Calculated properties

ilmenite-type MgSnO₃ | DFT-PBEsol | conventional cell volume (hexagonal axes, 30 atoms): 341.0 Å³
Al10As2Sb5P3 (Pm) | AM05 | conventional cell volume: 503.7 Å³ | number of formula units Z: 1
NaSc(SeO₃)₂ (Pnma) | optB86b-vdW | conventional cell volume: 572.4 Å³ | number of formula units Z: 4
CdGaPSe (R3m) | DFT-r2SCAN | conventional cell volume (hexagonal axes): 287.9 Å³ | number of formula units Z: 3 | volume per atom: 23.99 Å³